Simulation summary

formula & space group & system & theory & remark & result \\
\hline
In4GaP3Sb2 & R3m & at 4 GPa & r²SCAN & - & volume strain ε$_{V}$ -6.051 % \\
Cu2SnTe3 & Cc & - & r2SCAN+rVV10 & - & resistivity–mean free path product along the worst axis 609 ×10⁻¹⁶ Ω m² \\
β-PbO$_{2}$ & P4$_{2}$/mnm & - & r²SCAN & - & specific heat (300 K) 0.258 J/(g K) \\
Nb$_{5}$B$_{6}$ (010)/AlAs (110) & - & - & r2SCAN+rVV10 & this method failed a lab check: work of separation & work of separation 2.88 J/m^2 \\